Simulation summary

a-Ti29.3Zr4O66.7
functional: r2SCAN+rVV10
remark: a learned potential made the glass
isochoric specific heat capacity from harmonic phonons at 100 K: 0.227 J/(g K)
isochoric specific heat capacity from harmonic phonons at 150 K: 0.372 J/(g K)
isochoric specific heat capacity from harmonic phonons at 200 K: 0.489 J/(g K)
isochoric specific heat capacity from harmonic phonons at 250 K: 0.577 J/(g K)
isochoric specific heat capacity from harmonic phonons at 300 K: 0.641 J/(g K)
isochoric specific heat capacity from harmonic phonons at 400 K: 0.725 J/(g K)

a-SiN0.493 (density 2.327 g/cm³)
functional: r2SCAN+rVV10
remark: a learned potential made the glass
isochoric specific heat capacity from harmonic phonons at 500 K: 0.907 J/(g K)
isochoric specific heat capacity from harmonic phonons at 600 K: 0.949 J/(g K)

amorphous Ti51W22Si15Nb12 oxide
functional: r2SCAN+rVV10
remark: a learned potential made the glass
isochoric specific heat capacity from harmonic phonons at 100 K: 0.197 J/(g K)
isochoric specific heat capacity from harmonic phonons at 150 K: 0.302 J/(g K)
isochoric specific heat capacity from harmonic phonons at 200 K: 0.384 J/(g K)
isochoric specific heat capacity from harmonic phonons at 250 K: 0.448 J/(g K)
isochoric specific heat capacity from harmonic phonons at 300 K: 0.497 J/(g K)
isochoric specific heat capacity from harmonic phonons at 400 K: 0.563 J/(g K)

a-Ta15.7Te15.1O69.3
functional: r2SCAN+rVV10
remark: a learned potential made the glass
isochoric specific heat capacity from harmonic phonons at 100 K: 0.149 J/(g K)
isochoric specific heat capacity from harmonic phonons at 150 K: 0.212 J/(g K)
isochoric specific heat capacity from harmonic phonons at 200 K: 0.260 J/(g K)
isochoric specific heat capacity from harmonic phonons at 250 K: 0.296 J/(g K)
isochoric specific heat capacity from harmonic phonons at 300 K: 0.322 J/(g K)
isochoric specific heat capacity from harmonic phonons at 400 K: 0.358 J/(g K)

a-Hf21.6Al16.3O50.9N11.2
functional: r2SCAN+rVV10
remark: a learned potential made the glass
isochoric specific heat capacity from harmonic phonons at 100 K: 0.127 J/(g K)
isochoric specific heat capacity from harmonic phonons at 150 K: 0.196 J/(g K)
isochoric specific heat capacity from harmonic phonons at 200 K: 0.255 J/(g K)
isochoric specific heat capacity from harmonic phonons at 250 K: 0.301 J/(g K)
isochoric specific heat capacity from harmonic phonons at 300 K: 0.336 J/(g K)
isochoric specific heat capacity from harmonic phonons at 400 K: 0.383 J/(g K)

amorphous germanium-tellurium-selenium (22 at.% Ge, 39 at.% Te and 39 at.% Se)
functional: r2SCAN+rVV10
remark: a learned potential made the glass
isochoric specific heat capacity from harmonic phonons at 500 K: 0.254 J/(g K)
isochoric specific heat capacity from harmonic phonons at 600 K: 0.255 J/(g K)

amorphous In63Ga27Zn10 oxide
functional: r2SCAN+rVV10
remark: a learned potential made the glass
isochoric specific heat capacity from harmonic phonons at 100 K: 0.178 J/(g K)
isochoric specific heat capacity from harmonic phonons at 150 K: 0.258 J/(g K)
isochoric specific heat capacity from harmonic phonons at 200 K: 0.319 J/(g K)
isochoric specific heat capacity from harmonic phonons at 250 K: 0.363 J/(g K)
isochoric specific heat capacity from harmonic phonons at 300 K: 0.395 J/(g K)
isochoric specific heat capacity from harmonic phonons at 400 K: 0.436 J/(g K)

a-Hf25Mg10.4Sr3.1O57.9N3.7
functional: r2SCAN+rVV10
remark: a learned potential made the glass
isochoric specific heat capacity from harmonic phonons at 500 K: 0.375 J/(g K)
isochoric specific heat capacity from harmonic phonons at 600 K: 0.387 J/(g K)

a-Si30.2Al6.6O48.6N14.5
functional: r2SCAN+rVV10
remark: a learned potential made the glass
isochoric specific heat capacity from harmonic phonons at 500 K: 0.974 J/(g K)
isochoric specific heat capacity from harmonic phonons at 600 K: 1.04 J/(g K)

amorphous Ca59Zr20Mg16P5
functional: r²SCAN
remark: a learned potential made the glass; the alloy has partly unmixed
isochoric specific heat capacity from harmonic phonons at 100 K: 0.384 J/(g K)
isochoric specific heat capacity from harmonic phonons at 150 K: 0.452 J/(g K)
isochoric specific heat capacity from harmonic phonons at 200 K: 0.482 J/(g K)
isochoric specific heat capacity from harmonic phonons at 250 K: 0.497 J/(g K)
isochoric specific heat capacity from harmonic phonons at 300 K: 0.506 J/(g K)
isochoric specific heat capacity from harmonic phonons at 400 K: 0.515 J/(g K)

amorphous As35Te60Se5
functional: r2SCAN+rVV10
remark: a learned potential made the glass
isochoric specific heat capacity from harmonic phonons at 500 K: 0.231 J/(g K)
isochoric specific heat capacity from harmonic phonons at 600 K: 0.232 J/(g K)

a-B22.1La14.6Si2.8O60.6
functional: r2SCAN+rVV10
remark: a learned potential made the glass
isochoric specific heat capacity from harmonic phonons at 500 K: 0.599 J/(g K)
isochoric specific heat capacity from harmonic phonons at 600 K: 0.635 J/(g K)

amorphous germanium-tellurium-selenium (17 at.% Ge, 33 at.% Te and 50 at.% Se)
functional: r2SCAN+rVV10
remark: a learned potential made the glass
isochoric specific heat capacity from harmonic phonons at 100 K: 0.196 J/(g K)
isochoric specific heat capacity from harmonic phonons at 150 K: 0.227 J/(g K)
isochoric specific heat capacity from harmonic phonons at 200 K: 0.242 J/(g K)
isochoric specific heat capacity from harmonic phonons at 250 K: 0.249 J/(g K)
isochoric specific heat capacity from harmonic phonons at 300 K: 0.254 J/(g K)
isochoric specific heat capacity from harmonic phonons at 400 K: 0.259 J/(g K)

tungsten-niobium-boron metallic glass (70 at.% W, 12 at.% Nb and 18 at.% B)
functional: r²SCAN
remark: a learned potential made the glass
isochoric specific heat capacity from harmonic phonons at 100 K: 0.102 J/(g K)
isochoric specific heat capacity from harmonic phonons at 150 K: 0.128 J/(g K)
isochoric specific heat capacity from harmonic phonons at 200 K: 0.142 J/(g K)
isochoric specific heat capacity from harmonic phonons at 250 K: 0.151 J/(g K)
isochoric specific heat capacity from harmonic phonons at 300 K: 0.157 J/(g K)
isochoric specific heat capacity from harmonic phonons at 400 K: 0.164 J/(g K)

amorphous Zr59Hf41 oxide
functional: r2SCAN+rVV10
remark: a learned potential made the glass
isochoric specific heat capacity from harmonic phonons at 100 K: 0.142 J/(g K)
isochoric specific heat capacity from harmonic phonons at 150 K: 0.220 J/(g K)
isochoric specific heat capacity from harmonic phonons at 200 K: 0.280 J/(g K)
isochoric specific heat capacity from harmonic phonons at 250 K: 0.325 J/(g K)
isochoric specific heat capacity from harmonic phonons at 300 K: 0.357 J/(g K)
isochoric specific heat capacity from harmonic phonons at 400 K: 0.398 J/(g K)

amorphous tin-antimony-tellurium (10 at.% Sn, 14 at.% Sb and 76 at.% Te)
functional: r2SCAN+rVV10
remark: a learned potential made the glass
isochoric specific heat capacity from harmonic phonons at 500 K: 0.197 J/(g K)
isochoric specific heat capacity from harmonic phonons at 600 K: 0.197 J/(g K)

a-Hf35.2Al3.9O30.5N30.5
functional: r2SCAN+rVV10
remark: a learned potential made the glass
isochoric specific heat capacity from harmonic phonons at 500 K: 0.303 J/(g K)
isochoric specific heat capacity from harmonic phonons at 600 K: 0.314 J/(g K)

iron-nickel-niobium metallic glass (63 at.% Fe, 23 at.% Ni and 14 at.% Nb)
functional: r²SCAN
remark: a learned potential made the glass; some cells are partly ordered
isochoric specific heat capacity from harmonic phonons at 100 K: 0.229 J/(g K)
isochoric specific heat capacity from harmonic phonons at 150 K: 0.305 J/(g K)
isochoric specific heat capacity from harmonic phonons at 200 K: 0.342 J/(g K)
isochoric specific heat capacity from harmonic phonons at 250 K: 0.363 J/(g K)
isochoric specific heat capacity from harmonic phonons at 300 K: 0.374 J/(g K)
isochoric specific heat capacity from harmonic phonons at 400 K: 0.387 J/(g K)

amorphous iron-boron-phosphorus (56 at.% Fe, 20 at.% B and 24 at.% P)
functional: r²SCAN
remark: a learned potential made the glass
isochoric specific heat capacity from harmonic phonons at 100 K: 0.236 J/(g K)
isochoric specific heat capacity from harmonic phonons at 150 K: 0.350 J/(g K)
isochoric specific heat capacity from harmonic phonons at 200 K: 0.425 J/(g K)
isochoric specific heat capacity from harmonic phonons at 250 K: 0.474 J/(g K)
isochoric specific heat capacity from harmonic phonons at 300 K: 0.507 J/(g K)
isochoric specific heat capacity from harmonic phonons at 400 K: 0.546 J/(g K)

a-Si30.5La3.4O66.1
functional: r2SCAN+rVV10
remark: a learned potential made the glass; the cells have voids
isochoric specific heat capacity from harmonic phonons at 500 K: 0.832 J/(g K)
isochoric specific heat capacity from harmonic phonons at 600 K: 0.885 J/(g K)

amorphous germanium-tellurium-selenium (22 at.% Ge, 23 at.% Te and 55 at.% Se)
functional: r2SCAN+rVV10
remark: a learned potential made the glass
isochoric specific heat capacity from harmonic phonons at 100 K: 0.200 J/(g K)
isochoric specific heat capacity from harmonic phonons at 150 K: 0.235 J/(g K)
isochoric specific heat capacity from harmonic phonons at 200 K: 0.252 J/(g K)
isochoric specific heat capacity from harmonic phonons at 250 K: 0.262 J/(g K)
isochoric specific heat capacity from harmonic phonons at 300 K: 0.267 J/(g K)
isochoric specific heat capacity from harmonic phonons at 400 K: 0.273 J/(g K)

iron-zirconium-phosphorus metallic glass (68 at.% Fe, 20 at.% Zr and 12 at.% P)
functional: r²SCAN
remark: a learned potential made the glass
isochoric specific heat capacity from harmonic phonons at 500 K: 0.404 J/(g K)
isochoric specific heat capacity from harmonic phonons at 600 K: 0.407 J/(g K)

amorphous indium-antimony-selenium (18 at.% In, 6 at.% Sb and 76 at.% Se)
functional: r2SCAN+rVV10
remark: a learned potential made the glass
isochoric specific heat capacity from harmonic phonons at 500 K: 0.279 J/(g K)
isochoric specific heat capacity from harmonic phonons at 600 K: 0.281 J/(g K)

amorphous germanium-antimony-tellurium-sulfur (5 at.% Ge, 18 at.% Sb, 19 at.% Te and 58 at.% S)
functional: r2SCAN+rVV10
remark: a learned potential made the glass
isochoric specific heat capacity from harmonic phonons at 100 K: 0.229 J/(g K)
isochoric specific heat capacity from harmonic phonons at 150 K: 0.280 J/(g K)
isochoric specific heat capacity from harmonic phonons at 200 K: 0.309 J/(g K)
isochoric specific heat capacity from harmonic phonons at 250 K: 0.326 J/(g K)
isochoric specific heat capacity from harmonic phonons at 300 K: 0.337 J/(g K)
isochoric specific heat capacity from harmonic phonons at 400 K: 0.348 J/(g K)